DFT results

tetragonal SnIn2Te4 (I-4, No. 82), n-type conduction / HSE06+SOC / thermopower at 300 K for a doping level of 1e+18 cm⁻³ -356 μV/K / thermopower at 300 K for a doping level of 1e+19 cm⁻³ -168 μV/K / thermopower at 300 K for a doping level of 1e+20 cm⁻³ -47 μV/K
triclinic C24H30Cd2N2O10 (P-1, No. 2) / HSE / calculated band gap 5.3 eV